Calculated properties

kermesite (Sb2OS2), (10-1) slab, S termination above S and 2 Sb, from the bulk band edges
functional: HSE06
surface electron affinity χ: 3.68 eV